Simulation summary

V5Ga2C3 in R-3m | r2SCAN, from the Fermi surface | mean plasma energy ħω_p: 3.50 eV
Ru2Si in Pnma | r2SCAN, from the Fermi surface | mean plasma energy ħω_p: 3.62 eV
AlGe3O8 in Immm | r2SCAN, from the Fermi surface | mean plasma energy ħω_p: 1.95 eV
Ag2HgZn2 in I4/mmm | r2SCAN+rVV10, from the Fermi surface | mean plasma energy ħω_p: 8.51 eV